copper chromium hafnium sulfide CuCrHfS4 in Cm, T/K = 300 | r2SCAN | cutoff frequency for 50% of the phonon heat transport 35 1/cm | cutoff frequency for 90% of the phonon heat transport 115 1/cm